formula	space group	theory	result
K2FeAu(CN)4	No. 10	r²SCAN	cell volume V 239.2 Å³; number of formula units Z 1; volume per atom 19.93 Å³
AuNi7	No. 225	AM05	cell volume V (Z = 4) 359.4 Å³
La3Fe2O10	No. 12	r²SCAN	cell volume V (Z = 2) 383.1 Å³
Fe2Co3Zn	No. 164	MACE-MPA-0 (machine-learned potential)	cell volume V 141.4 Å³; number of atoms in the cell 12
Na6MnSe4	P63mc	r2SCAN+rVV10	cell volume V (22 atoms) 536.1 Å³
Ga6AsP3Sb2	P1	GGA-PBEsol	cell volume V 276.4 Å³; number of atoms in the cell 12
W2BC2	Imm2	PET-MAD-S 1.6 (machine-learned potential)	cell volume V (Z = 2) 92.67 Å³
Ir3NiSi2	No. 115	vdW-DF3-opt1	cell volume V (Z = 1) 85.33 Å³; volume per atom 14.22 Å³
Ta3Nb	No. 65	PET-OMAD-S (machine-learned potential)	cell volume V 141.2 Å³; number of atoms in the cell 8; volume per atom 17.64 Å³
PbSb	No. 119	rSCAN	cell volume V (4 atoms) 124.8 Å³
ZrReSi2	No. 55	r²SCAN	cell volume V 752.2 Å³; number of atoms in the cell 48; volume per atom 15.67 Å³
Sr2Sc2O5	C2/m	GGA-PBEsol	cell volume V (Z = 2) 260.6 Å³
RbBiClF6	No. 6	r²SCAN	cell volume V (18 atoms) 445.7 Å³
Ge6H12N3OP	No. 160	r2SCAN+D3(BJ)	cell volume V (hexagonal axes) 915.1 Å³; number of formula units Z 3; volume per atom 13.26 Å³
Zr2RhZn	No. 225	PET-OMAD-S (machine-learned potential)	cell volume V (Z = 4) 281.9 Å³
Zr2O	No. 164	mBEEF	cell volume V 47.96 Å³; number of atoms in the cell 3; volume per atom 15.99 Å³